Calculated properties

* wurtzite BeO (space group P63mc, #186): PBE0 volume of the unit cell (4 atoms) 27.24 Å³, volume per atom 6.810 Å³
* tetragonal Ag4OSe (space group P4mm, #99): LDA (remark: doubtful: it relaxed to a cell whose proportions differ from the given one's by over 8%) cell volume (Z = 1) 113.7 Å³, volume per atom 18.95 Å³
* monoclinic LiNiO2 (space group P21/c, #14): r²SCAN volume of the conventional unit cell 66.72 Å³, number of formula units Z 2
* monoclinic Ba2O9PbZr3 (space group C2, #5): HSE conventional cell volume (30 atoms) 441.3 Å³
* Mg4Pt3 (space group R-3m): PET-OMAD-S (machine-learned potential) cell volume V (hexagonal axes, Z = 3) 362.4 Å³
* rock-salt BrLi (space group Fm-3m, #225): GGA-PBEsol unit-cell volume (Z = 4) 158.3 Å³
* monoclinic P4Sr (space group P21/c, #14): PET-MAD-S 1.6 (machine-learned potential) unit cell volume (10 atoms) 255.5 Å³, volume per atom 25.55 Å³
* juangodoyite (C2CuNa2O6): SevenNet-0 (machine-learned potential) unit-cell volume (22 atoms) 268.1 Å³, volume per atom 12.19 Å³
* orthorhombic ordered In0.5Al0.5P0.5As0.5 (space group Pmm2, #25): PET-OMat-S (machine-learned potential) conventional cell volume 99.28 Å³, number of atoms in the cell 4
* Ag2Al3 (space group R-3m): PET-MAD-S 1.6 (machine-learned potential) cell volume (hexagonal axes) 245.6 Å³, number of formula units Z 3
* TiMnIrRu (space group P42/mmc): GGA-PBEsol volume of the unit cell 109.7 Å³, number of atoms in the cell 8
* tetragonal AlNb2TaW4 (space group P4/mmm, #123): PET-MAD-S 1.6 (machine-learned potential) volume of the conventional unit cell (8 atoms) 132.3 Å³
* orthorhombic PbPd (space group Pnma, #62): LDA unit cell volume 162.0 Å³, number of atoms in the cell 8
* ZrSi3O8 (space group C2/m): PET-OMat-S (machine-learned potential) unit-cell volume (24 atoms) 220.1 Å³
* fluorite-type H2La (space group Fm-3m, #225): r²SCAN cell volume V (Z = 4) 181.8 Å³
* tetragonal NiTi4Zn (space group P4/mmm, #123): GGA-PBEsol cell volume 89.42 Å³, number of formula units Z 1